Li2Ta4O11 (R-3c) | DFT (r2SCAN) | average phonon frequency of the Li atoms: 265 cm⁻¹ | average phonon frequency of the Ta atoms: 178 cm⁻¹ | average phonon frequency of the O atoms: 461 cm⁻¹
La4Al6O15 (C2/c) | DFT (r2SCAN) | ω_max: 919 cm⁻¹ | frequency of the uppermost LO branch as q → 0: 919 cm⁻¹
LaCuSi(11-24) slab (P63/mmc) | DFT (r2SCAN) | workfunction: 3.22 eV
Ga4Al3P4As3 (Imm2) | DFT (PBEsol) | formation energy per atom: -0.43 eV/atom
C11H20N2O4 (P-1) | r2SCAN+rVV10 | elastic constant C11: 21.5 GPa | elastic constant C12: 10.6 GPa | elastic constant C13: 10.6 GPa | elastic constant C22: 28.8 GPa | elastic constant C23: 8.3 GPa | elastic constant C33: 25.4 GPa
Zn30SiTe29 (P1) | DFT (r2SCAN) | theoretical density: 5.56 g/cm^3 | cohesive energy: 2.42 eV/atom | total density of states (TDOS) at EF: 0.103 per eV per atom
Cs2KSiF7 (P4/mbm) | r2SCAN+rVV10 | theoretical density: 3.98 g/cm^3 | energy above the convex hull of competing phases: 43 meV per atom | cohesive energy: 4.57 eV/atom
CoNiIrGa (F-43m) | r2SCAN + spin-orbit coupling | orbital contribution to the Co magnetic moment with spins oriented along the a axis: 0.025 Bohr magnetons | orbital contribution to the Ni magnetic moment with spins oriented along the a axis: 0.050 Bohr magnetons | orbital contribution to the Ir magnetic moment with spins oriented along the a axis: 0.022 Bohr magnetons | orbital contribution to the Ga magnetic moment with spins oriented along the a axis: 0.003 Bohr magnetons
In (Fddd) | DFT (r2SCAN) (remark: metallic, and in good metals electrons carry most of the heat) | ratio of bulk modulus to shear modulus: 6.39 | longitudinal acoustic velocity: 2.64 km s⁻¹ | transverse sound velocity: 0.95 km s⁻¹ | average sound velocity: 1.08 km s⁻¹ | θD: 108 K | amorphous limit of the lattice thermal conductivity: 0.29 W/m·K; vs experimental value: In (I4/mmm): longitudinal speed of sound = 2.5 km/s, transverse speed of sound = 0.91 km/s; In (phase not stated): Debye temperature = 108 K (low temperature limit)
melt-quenched amorphous Ga40O60 (at.%), P atom occupying a Ga site (PGa), mean value for the sites sampled | hybrid DFT (HSE06) (remark: this method failed its lab check; a learned potential made the glass; only 2 of 6 sites gave a value) | defect U_eff, charge state +1: -1.63 eV | defect U_eff, charge state 0: 2.73 eV
Hg2CdTeSe2 (Cmc21) | r2SCAN+rVV10 | elastic constant C44: 11.0 GPa | elastic constant C55: 10.7 GPa | elastic constant C66: 10.8 GPa
TbMg3 (Fm-3m) | DFT (r2SCAN) | CIELAB lightness: 81 | CIELAB red-green coordinate a*: -7 | CIE 1976 b* coordinate: 7 | metric chroma C*ab: 10